Crystal	Symmetry	Functional	Result
ZnIn₂Te₄	I-4	PBEsol	volume of the conventional unit cell (14 atoms) 458.7 Å³; volume per atom 32.76 Å³
SnBiSbS₄	R3m	LDA	unit-cell volume (hexagonal axes, Z = 3) 492.0 Å³